{"compound": "LiCeHf2N4", "space_group": "Cmcm", "method": "DFT (r2SCAN)", "volume [Å³/atom]": 12.0}
{"compound": "Li2MgNiAs2", "space_group": "I-42d", "method": "r²SCAN+rVV10", "volume [Å³/atom]": 17.2}